DFT results

KGeClF2 in P21/m | r2SCAN+SOC | valence spin splitting: 0.00 meV | valence spin splitting coefficient α: 0.00 eV Å | conduction spin splitting: 0.00 meV | conduction spin splitting coefficient α: 0.00 eV Å
F15ScZr3 in No. 167 | r2SCAN+SOC | valence spin splitting: 0.00 meV | valence spin splitting coefficient α: 0.00 eV Å | conduction spin splitting: 0.00 meV | conduction spin splitting coefficient α: 0.00 eV Å
tugtupite (AlBeClNa4O12Si4) | r2SCAN+SOC | valence spin splitting: 0.00 meV | conduction spin splitting: 0.00 meV
B2CdO6Pb in No. 148 | r2SCAN+SOC | valence spin splitting: 0.00 meV | valence spin splitting coefficient α: 0.00 eV Å | conduction spin splitting: 0.00 meV | conduction spin splitting coefficient α: 0.00 eV Å
C9H10N4O3 in P-1 | r2SCAN+SOC | valence spin splitting: 0.00 meV | valence spin splitting coefficient α: 0.00 eV Å | conduction spin splitting: 0.00 meV | conduction spin splitting coefficient α: 0.00 eV Å
C4H20FO4P in I41/a | r2SCAN+SOC | valence spin splitting: 0.00 meV | valence spin splitting coefficient α: 0.00 eV Å | conduction spin splitting: 0.00 meV | conduction spin splitting coefficient α: 0.00 eV Å
BiSbO3 in Pnnm | r2SCAN+SOC | valence spin splitting: 0.00 meV | valence spin splitting coefficient α: 0.00 eV Å | conduction spin splitting: 0.00 meV | conduction spin splitting coefficient α: 0.00 eV Å
Rb2H2P2O6·2H2O in No. 14 | r2SCAN+SOC | valence spin splitting: 0.00 meV | valence spin splitting coefficient α: 0.00 eV Å | conduction spin splitting: 0.00 meV | conduction spin splitting coefficient α: 0.00 eV Å
Br5LiNa4 in No. 12 | r2SCAN+SOC | valence spin splitting: 0.00 meV | valence spin splitting coefficient α: 0.00 eV Å | conduction spin splitting: 0.00 meV | conduction spin splitting coefficient α: 0.00 eV Å
BeK2Te2 in No. 72 | r2SCAN+SOC | valence spin splitting: 0.00 meV | valence spin splitting coefficient α: 0.00 eV Å | conduction spin splitting: 0.00 meV | conduction spin splitting coefficient α: 0.00 eV Å
Li2C6H4O8S2·2H2O in No. 2 | r2SCAN+SOC | valence spin splitting: 0.00 meV | valence spin splitting coefficient α: 0.00 eV Å | conduction spin splitting: 0.00 meV | conduction spin splitting coefficient α: 0.00 eV Å
CsGaHSb in No. 156 | r2SCAN+SOC | valence spin splitting: 0.00 meV | conduction spin splitting: 6 meV | conduction spin splitting coefficient α: 0.64 eV Å
BCsS2 in No. 167 | r2SCAN+SOC | valence spin splitting: 0.00 meV | valence spin splitting coefficient α: 0.00 eV Å | conduction spin splitting: 0.00 meV | conduction spin splitting coefficient α: 0.00 eV Å
C6H18I2N2 in No. 14 | r2SCAN+SOC | valence spin splitting: 0.00 meV | valence spin splitting coefficient α: 0.00 eV Å | conduction spin splitting: 0.00 meV | conduction spin splitting coefficient α: 0.00 eV Å
F7Na3Th in No. 8 | r2SCAN+SOC | valence spin splitting: 110 meV | valence spin splitting coefficient α: 0.45 eV Å | conduction spin splitting: 0.00 meV
C26H40FeN2O2 in No. 2 | r2SCAN+SOC | valence spin splitting: 0.00 meV | valence spin splitting coefficient α: 0.00 eV Å | conduction spin splitting: 0.00 meV | conduction spin splitting coefficient α: 0.00 eV Å